Calculated properties

compound, symmetry, theory, result
Mn(NH3)O, #11, r²SCAN+rVV10, unit cell volume (Z = 2) 106.7 Å³
As3PSe6, #8, rev-vdW-DF2, unit cell volume 471.5 Å³; number of atoms in the cell 20